According to r²SCAN, tetragonal Sc₅CoPd₄ in P4/mmm has a fractional change in magnetic moment per fractional change in volume of 1.40 and a bulk modulus −V(∂P/∂V) of 116 GPa. At the r2SCAN+rVV10 level, AgPbPuSe3 in P21/m shows a V_zz at the Ag nucleus of 2.94 ×10²¹ V/m², an EFG asymmetry parameter η at the Ag site of 0.56, a V_zz at the Pb nucleus of -4.94 ×10²¹ V/m² and an EFG asymmetry parameter η at the Pb site of 0.67.